TASK gives LuCaPO (R$\bar{3}$m) an effective mass of electrons of 1.61 m_0. r2SCAN+rVV10 predicts that C$_7$H$_7$IO$_2$ (P2$_1$) has a second-order elastic constant C$_{11}$ of 10.4 GPa, a second-order elastic constant C$_{12}$ of 7.9 GPa, a second-order elastic constant C$_{13}$ of 7.7 GPa, a second-order elastic constant C$_{22}$ of 22.3 GPa, a second-order elastic constant C$_{23}$ of 10.0 GPa and a second-order elastic constant C$_{33}$ of 18.8 GPa. HSE06 with spin–orbit coupling predicts that electrons in YZn3N3 (P63/mmc) has a thermoelectric power (TEP) at room temperature with doping of 1e+18 per cubic centimetre of -285 uV/K, a thermoelectric power (TEP) at room temperature with doping of 1e+19 per cubic centimetre of -113 uV/K and a thermoelectric power (TEP) at room temperature with doping of 1e+20 per cubic centimetre of -33 uV/K. r2SCAN+U+rVV10 gives KCuInCl$_6$ (C2) a magnetisation μ$_{0M}$ of 0.048 T. r2SCAN+rVV10 predicts that amorphous As$_{29}$Te$_{71}$ (at.%) (remark: a learned potential made the glass) has a volumetric mass density of 5.49 g/cm³. r2SCAN gives Ni$_3$Zn$_7$ (C2/m) a λ at the reflectance dip of 590 nm and a dip reflectance of 42 %. HSE06 gives a (110) film of FeP4 (about 9 Å thick) a computed electronic band gap of 1.63 eV. r2SCAN predicts that Ni$_6$RuPt$_5$ (Immm) has a mean Bader effective charge Q$_B$ of Ni of 0.37 e, a mean Bader effective charge Q$_B$ of Ru of 0.19 e and a mean Bader effective charge Q$_B$ of Pt of -0.48 e. r2SCAN predicts that La$_6$PtSn$_2$(11$\bar{2}$0) (P$\bar{6}$2m) (terminated by 2 La, with PtSn$_2$ beneath) has a work function Φ of 2.78 eV. r2SCAN gives HgScNpO$_6$ (P312) an in-plane electron effective mass m*$_{ab}$ of 38 m_0 and an electron effective mass along c of 9.8 m_0. r2SCAN shifted to the HSE06 gap gives Ba$_8$Ni$_6$N$_7$ (C2/c) a computed absorption onset relative to the band gap of 0.00 eV, an E$_{onset}$ (direct absorption, α = 10/μm) of 0.81 eV and an ideal solar cell efficiency for a 0.5 μm thick absorber with direct absorption only of 25.7 %. r2SCAN gives Pt$_5$CuZn$_6$ (P2/m) a 450 nm reflectance of 52 %, a 550 nm reflectance of 58 %, a 633 nm reflectance of 61 % and a 650 nm reflectance of 62 %. r2SCAN predicts that Y$_3$Pt$_4$Ge$_2$ (C2/m) has a 450 nm reflectance of 43 %, a 550 nm reflectance of 41 %, a 633 nm reflectance of 53 % and a 650 nm reflectance of 55 %. r2SCAN predicts that Ti$_2$AlB$_2$ (Cmmm) has a formation energy per atom of -0.82 eV atom⁻¹. r2SCAN+rVV10 predicts that RbLiNbBr$_6$ (P$\bar{3}$1c) has a magnetisation μ$_{0M}$ of 0.039 T. HSE06 gives MgBe$_2$SeS$_2$ (Cc) (-2.4% [001] uniaxial strain) a longest Mg–X distance (X = first-shell neighbor) of 2.529 Å and a mean lateral strain ε$_{lat}$ of 0.615 %. r2SCAN gives Zn$_2$TeO$_5$ (C2/c) a m*$_h$ (∥ [101]) of 1.4 m_0, an effective hole mass parallel to b of 11 m_0 and a hole mass along an axis tilted 20° from [10$\bar{1}$] of 14 m_0. r2SCAN predicts that TiCuSn (P6$_3$mc) has a bulk modulus of 103 GPa. r2SCAN gives ScHfIrAu (P4mm) a λ at the reflectance dip of 450 nm and a dip reflectance of 28 %. r2SCAN predicts that Pb3SeTe2 (Immm) has a crystal density of 8.002 g/cm³, a mean distance to the closest neighbouring atom of 3.163 Å, a unit-cell edge length a of 4.531 Å, a unit-cell edge length b of 6.434 Å, a lattice parameter c of 13.61 Å and a ⟨d⟩ from the Pb site to its 6 NNs of 3.211 Å. HSE06 gives BaBO$_3$ (P1) a V/N of 15.9 Å^3/atom. HSE06 predicts that Sc$_2$Cd (P6$_3$/mmc) has a computed electronic band gap of 0.00 eV. PET-OMat-S (machine-learned potential) predicts that CdBe$_4$SSe$_4$ (R3m) has a lowest q = 0 optical phonon frequency ν$_{opt}$ (minus sign if imaginary) of 37.30 cm-1. r2SCAN+rVV10 predicts that C$_{20}$H$_{15}$ClN$_2$O (P$\bar{1}$) has an electric field gradient (EFG) V$_{zz}$ at oxygen nuclei of -15.2 ×10²¹ V/m², an EFG asymmetry (O) of 0.11, an unsigned quadrupole coupling constant (QCC) of O of 9.41 MHz, a highest O NQR frequency of 2.82 MHz, an electric field gradient (EFG) V$_{zz}$ at chlorine nuclei of 2.56 ×10²¹ V/m² and an EFG asymmetry (Cl) of 0.71. r2SCAN gives ErSF (P4/nmm) (at a temperature of 600 K) a κ$_L$ along a in a single 100 nm grain of 2.2 W/(m K), a b-axis lattice thermal conductivity of a single 100 nm grain of 2.2 W/(m K) and an intragrain lattice thermal conductivity along c for a grain size of 100 nm of 1.7 W/(m K). r2SCAN shifted to the HSE06 gap predicts that yttrium monoaluminate (Pmc2$_1$) has an E$_{onset}$ (direct absorption, α = 1/μm) of 6.53 eV, a computed absorption onset relative to the band gap of 0.46 eV, an E$_{onset}$ (direct absorption, α = 10/μm) of 6.90 eV, a direct-transition absorption coefficient α(589 nm) of 0.00 per μm and an ideal solar cell efficiency for a 0.5 μm thick absorber with direct absorption only of 0.0 %. r2SCAN gives beryllium monoxide(0001) (P6$_3$/m) (BeO-terminated, with BeO beneath) an E$_{surf}$ of 1.35 J/m². r2SCAN+rVV10 predicts that Li$_2$TcI$_6$ (R$\bar{3}$) has an EFG asymmetry (I) of 0.03, an unsigned quadrupole coupling constant (QCC) of I of 755 MHz and a highest I NQR frequency of 226 MHz. r2SCAN, Reuss's bound at 300 K predicts that PaFeAl$_2$ (Cmcm) has a r2SCAN Reuss-averaged bulk modulus at room temperature of 106.5 GPa. LAK gives V3CrW2 (Amm2) an electronic density of states near the Fermi level (within about 0.4 eV) of 0.925 states/eV per atom. r2SCAN gives ruthenium monoboride(10$\bar{1}$1) (P$\bar{6}$m2) an E$_{surf}$ of 3.00 J/m². r2SCAN predicts that Mg$_3$NbPt$_4$ (P4/mmm) has a lightness in the CIE L*a*b* color space of 83, a colour parameter a* of -1, a color parameter b* of 5 and a colour coordinate C* (CIELAB) of 5.